We ran r²SCAN with HSE06 band edges on a carbon-on-silicon antisite in 24R-silicon carbide (3a (0, 0, 0.29), allowed μi giving the lowest defect ΔHf) and found that its E_form at the VBM (q = 0) is 3.40 eV.
When a magnesium-on-barium antisite in double perovskite barium magnesium tungstate (space group Fm-3m, No. 225) (growth conditions most conducive to defect formation) is calculated with r²SCAN with HSE06 band edges, the E_form at the VBM (q = +2) is 1.19 eV, the E_form at the VBM (q = +1) is 1.30 eV, the E_form at the VBM (q = 0) is 1.96 eV and the E_form at the VBM (q = -1) is 6.49 eV.
When a nitrogen-on-oxygen substitution in W2InCuO8 (space group C2/c, No. 15) (Wyckoff site 8f, x = 0.14, y = 0.05, z = 0.06, optimal growth conditions for forming this defect) is calculated with r²SCAN with HSE06 band edges, the E_form at the VBM (q = 0) is 3.14 eV and the E_form at the VBM (q = -1) is 3.23 eV.
When a mercury vacancy in β-mercury sulfide (space group F-43m, No. 216) (growth conditions most conducive to defect formation) is calculated with r²SCAN+rVV10 with HSE06 band edges, the E_form at the VBM (q = +2) is 0.71 eV, the E_form at the VBM (q = +1) is 1.09 eV and the E_form at the VBM (q = 0) is 1.48 eV.
We ran r²SCAN+rVV10 with HSE06 band edges on a nitrogen-on-oxygen substitution in cadmium telluromolybdate (CdMoTeO6) (space group P-421m, No. 113) (4e site, x = 0.28, y = 0.78, z = 0.79, in the growth limit that most favours the defect) (remark: further charges may be stable) and found that its E_form at the VBM (q = +3) is -0.24 eV, its E_form at the VBM (q = +2) is 1.25 eV, its E_form at the VBM (q = +1) is 2.93 eV, its E_form at the VBM (q = 0) is 3.88 eV and its E_form at the VBM (q = -1) is 5.33 eV.
We ran r²SCAN with HSE06 band edges on a copper vacancy in CuLaSe2 (space group P21/c, No. 14) (growth conditions most conducive to defect formation) and found that its E_form at the VBM (q = 0) is 0.65 eV and its E_form at the VBM (q = -1) is 0.67 eV.
When a phosphorus vacancy in SnBeAsP (space group I212121, No. 24) (growth conditions most conducive to defect formation) is calculated with r²SCAN with HSE06 band edges, the E_form at the VBM (q = +1) is 1.07 eV, the E_form at the VBM (q = 0) is 1.55 eV and the E_form at the VBM (q = -1) is 2.41 eV.
We ran r²SCAN+rVV10 with HSE06 band edges on Zr on Dy's site in DyAl3Cl12 (space group P3112) (in the growth that favours it most) and found that its E_form at the VBM (q = +1) is -2.03 eV, its E_form at the VBM (q = 0) is 0.53 eV and its E_form at the VBM (q = -1) is 5.39 eV.
When interstitial H in V2WO8 (space group Cm) (in the growth that favours it most) is calculated with r²SCAN with HSE06 band edges (remark: further charges may be stable), the E_form at the VBM (q = +1) is -2.26 eV and the E_form at the VBM (q = 0) is 0.18 eV.
We ran r²SCAN with HSE06 band edges on Ta vacancy in ZnTa2O6 (space group Pbcn) (site 4c at 0 0.78 0.25, in the growth that favours it most) and found that its E_form at the VBM (q = -5) is 15.82 eV.
We ran r²SCAN+rVV10 with HSE06 band edges on an antimony vacancy in TiBa4Sb4 (space group P42/nmc, No. 137) (growth conditions most conducive to defect formation) and found that its E_form at the VBM (q = +2) is 1.58 eV, its E_form at the VBM (q = +1) is 2.09 eV, its E_form at the VBM (q = 0) is 3.06 eV and its E_form at the VBM (q = -1) is 4.50 eV.
We ran r²SCAN with HSE06 band edges on the calcium self-interstitial in rosiaite-type calcium metaantimonate (growth conditions most conducive to defect formation) (remark: further charges may be stable) and found that its E_form at the VBM (q = +2) is -3.58 eV.
We ran r²SCAN with HSE06 band edges on an interstitial hydrogen atom in indium niobate (InNbO4) (space group C2/m, No. 12) (growth conditions most conducive to defect formation) (remark: further charges may be stable) and found that its E_form at the VBM (q = +1) is -2.42 eV, its E_form at the VBM (q = 0) is 1.66 eV and its E_form at the VBM (q = -1) is 5.92 eV.
When a chlorine-on-oxygen substitution in ZnBa2O3 (space group C2/c, No. 15) (Wyckoff site 8f, x = 0.18, y = 0.33, z = 0.87, optimal growth conditions for forming this defect) is calculated with r²SCAN with HSE06 band edges (remark: further charges may be stable), the E_form at the VBM (q = -1) is 7.06 eV.
We ran r²SCAN+rVV10 with HSE06 band edges on an oxygen-on-arsenic substitution in ordered AlSb0.25As0.75 (space group P-43m, No. 215) (growth conditions most conducive to defect formation) and found that its E_form at the VBM (q = +1) is 1.99 eV, its E_form at the VBM (q = 0) is 2.88 eV and its E_form at the VBM (q = -1) is 3.44 eV.
When F on Se's site in TeSe5 (space group C2) (site 4c at 0.11 0.62 0.82, in the growth that favours it most) is calculated with r²SCAN+rVV10 with HSE06 band edges, the E_form at the VBM (q = +1) is 0.95 eV, the E_form at the VBM (q = 0) is 1.27 eV and the E_form at the VBM (q = -1) is 2.08 eV.
We ran r²SCAN+rVV10 with HSE06 band edges on a lithium-on-cadmium substitution in Sn2CdBeAs4 (space group I-4, No. 82) (growth conditions most conducive to defect formation) and found that its E_form at the VBM (q = 0) is 0.68 eV and its E_form at the VBM (q = -1) is 0.70 eV.
When a tungsten-on-vanadium substitution in VSr2N3 (space group C2/c, No. 15) (growth conditions most conducive to defect formation) is calculated with r²SCAN with HSE06 band edges (remark: further charges may be stable), the E_form at the VBM (q = +1) is -1.79 eV.
When an interstitial hydrogen atom in iodine trichloride (ICl3) (space group P21/c, No. 14) (atomic chemical potentials pinned by the products of host decomposition) is calculated with r²SCAN+rVV10 with HSE06 band edges, the E_form at the VBM (q = +1) is -0.29 eV, the E_form at the VBM (q = 0) is 1.03 eV and the E_form at the VBM (q = -1) is 3.02 eV.
When a nickel-on-indium substitution in ordered AgIn0.5Al0.5Te2 (space group I-4, No. 82) (growth conditions most conducive to defect formation) is calculated with r²SCAN+rVV10 with HSE06 band edges, the E_form at the VBM (q = +2) is 1.74 eV, the E_form at the VBM (q = +1) is 1.29 eV, the E_form at the VBM (q = 0) is 1.11 eV, the E_form at the VBM (q = -1) is 1.64 eV, the E_form at the VBM (q = -2) is 3.21 eV and the E_form at the VBM (q = -3) is 5.63 eV.
We ran r²SCAN with HSE06 band edges on an iridium vacancy in ullmannite-type IrBiSe (growth conditions most conducive to defect formation) (remark: further charges may be stable) and found that its E_form at the VBM (q = 0) is 2.40 eV, its E_form at the VBM (q = -1) is 2.70 eV, its E_form at the VBM (q = -2) is 3.15 eV and its E_form at the VBM (q = -3) is 3.98 eV.
When an interstitial hydrogen atom in Hg2P2Se6 (space group C2/c, No. 15) (growth conditions most conducive to defect formation) is calculated with r²SCAN+rVV10 with HSE06 band edges, the E_form at the VBM (q = +1) is 0.21 eV and the E_form at the VBM (q = -1) is 2.78 eV.
When a bismuth-on-barium antisite in InBiBa2Se5 (space group Cmc21, No. 36) (4a (0, 0.11, 0), allowed μi giving the lowest defect ΔHf) is calculated with r²SCAN+rVV10 with HSE06 band edges (remark: further charges may be stable), the E_form at the VBM (q = +1) is -0.72 eV and the E_form at the VBM (q = 0) is 1.05 eV.
When a nitrogen-on-oxygen substitution in Rb2In2Te6O16 (space group P-1, No. 2) (2i site, fractional coordinates 0.23, 0.57, 0.73, growth regime where this defect forms most readily) is calculated with r²SCAN with HSE06 band edges, the E_form at the VBM (q = +3) is 0.81 eV, the E_form at the VBM (q = +2) is 1.46 eV, the E_form at the VBM (q = 0) is 3.90 eV and the E_form at the VBM (q = -1) is 5.30 eV.
We ran r²SCAN with HSE06 band edges on a promethium-on-cadmium substitution in CdBeGe2P4 (space group I-4, No. 82) (growth conditions most conducive to defect formation) and found that its E_form at the VBM (q = +1) is 1.72 eV, its E_form at the VBM (q = 0) is 3.22 eV, its E_form at the VBM (q = -1) is 4.25 eV and its E_form at the VBM (q = -2) is 6.45 eV.
We ran r²SCAN with HSE06 band edges on an interstitial hydrogen atom in wadeite (ZrK2Si3O9) (growth conditions most conducive to defect formation) and found that its E_form at the VBM (q = +1) is -2.11 eV, its E_form at the VBM (q = 0) is 3.33 eV and its E_form at the VBM (q = -1) is 6.80 eV.
We ran r²SCAN+rVV10 with HSE06 band edges on the antimony self-interstitial in CsSbH2Cl8 (space group P-1, No. 2) (atomic chemical potentials pinned by the products of host decomposition) (remark: further charges may be stable) and found that its E_form at the VBM (q = +3) is -2.32 eV, its E_form at the VBM (q = +2) is -1.73 eV, its E_form at the VBM (q = +1) is -0.46 eV, its E_form at the VBM (q = 0) is 1.50 eV and its E_form at the VBM (q = -1) is 4.10 eV.
We ran r²SCAN+rVV10 with HSE06 band edges on an interstitial hydrogen atom in altaite (lead telluride) (growth conditions most conducive to defect formation) and found that its E_form at the VBM (q = +1) is 1.23 eV, its E_form at the VBM (q = 0) is 2.36 eV and its E_form at the VBM (q = -1) is 2.73 eV.
When a magnesium-on-calcium substitution in Ca4CN4 (space group Pnma, No. 62) (4c site (0.11, 0.25, 0.17), most favorable growth conditions for this defect) is calculated with r²SCAN with HSE06 band edges, the E_form at the VBM (q = 0) is 0.10 eV.
We ran r²SCAN with HSE06 band edges on a fluorine-on-selenium substitution in Al3CuAs2Se2 (space group P-4m2, No. 115) (growth conditions most conducive to defect formation) and found that its E_form at the VBM (q = +1) is 1.37 eV and its E_form at the VBM (q = -1) is 4.10 eV.
When a fluorine-on-sulfur substitution in ScBiS3 (space group P21/m, No. 11) (2e site, x = 0.52, y = 0.25, z = 0.36, in the growth limit that most favours the defect) is calculated with r²SCAN+rVV10 with HSE06 band edges, the E_form at the VBM (q = +1) is -0.23 eV and the E_form at the VBM (q = 0) is 1.57 eV.
When a germanium-on-arsenic substitution in CuSrAs (space group P63/mmc, No. 194) (growth conditions most conducive to defect formation) is calculated with r²SCAN with HSE06 band edges (remark: further charges may be stable), the E_form at the VBM (q = -1) is 0.19 eV.